Formula  Symmetry  Case  Method  Remark  Result
Tl<sub>6</sub>W<sub>2</sub>TeO<sub>18</sub>  P2<sub>1</sub>, #4  -  HSE06  -  calculated electronic band gap E<sub>g</sub> with SOC included 1.83 eV
Hf<sub>2</sub>Ru<sub>3</sub>Ni  R-3m, #166  -  vdW-DF3-opt1  -  density of electronic states g(E) within roughly 0.2 eV on either side of the Fermi level 1.138 states/eV per atom
AlBN<sub>2</sub>  Pmn2<sub>1</sub>, #31  at 4 GPa  vdW-DF3-opt1  -  mean atomic volume 7.9 A^3/atom
ZnAlON  Pmc2<sub>1</sub>, #26  Al vacancy (V<sub>Al</sub>), in equilibrium with the phases into which the crystal would decompose  r2SCAN with HSE06 band edges  further charges may be stable  energy of defect formation with the Fermi level at the gap centre 5.14 eV